Computed values

* Ba3Mg2Sb4 (space group C2/m, #12), holes: r2SCAN+SOC (remark: The undoped crystal's own electrons and holes change the coefficient by 10 μV/K or more up to 10²⁰ per cm³ at 300 K, up to 10²⁰ at 600 K and up to 10²⁰ at 900 K, and the second set's often at heavier doping and lower temperature too. Those values, of which some even have their sign reversed, hang on the overlap, and on giving electrons and holes the same relaxation time. r2SCAN can close a real gap. HSE06 gives these bands no gap) Seebeck coefficient S at T = 900 K and doping concentration 1e+18 cm⁻³ -28 μV K⁻¹, Seebeck coefficient S at T = 900 K and doping concentration 1e+19 cm⁻³ -26 μV K⁻¹, Seebeck coefficient S at T = 900 K and doping concentration 1e+21 cm⁻³ 42 μV K⁻¹
* As2IrRhTi2 (space group Pm, #6), titanium vacancy defect (Vac_{Ti}), site 1a at 0 0 0, in the growth that favours it most: r2SCAN with HSE06 band edges formation energy in the -3 charge state with the Fermi level at the valence band maximum 4.24 eV, formation energy in the -4 charge state with the Fermi level at the valence band maximum 5.08 eV
* Br5CdMnRb (space group C2/c, #15): r2SCAN+U+rVV10 me* at 15° from c 0.41 mₑ, electron m* (∥ b) 0.57 mₑ, conduction-band effective mass 15° off the bc-plane normal 0.60 mₑ
* N3Sc2Y (space group Immm, #71): DFT-r2SCAN (remark: without LO-TO splitting) top zone-centre optical mode 557 cm^-1